DFT results

Compound  Space group  Functional  Result
gray As  -  r²SCAN+D3(BJ)  unit cell volume (hexagonal axes) 129.0 Å³; number of atoms in the cell 6
TiI2F2  #139  r²SCAN+rVV10  conventional cell volume (10 atoms) 254.1 Å³; volume per atom 25.41 Å³
Sc4SbAs3Se8Te4  R3m  LDA  unit cell volume (hexagonal axes) 1446 Å³; number of atoms in the cell 60; volume per atom 24.09 Å³
SnSe2  #72  r²SCAN+rVV10  volume of the unit cell 391.2 Å³; number of formula units Z 4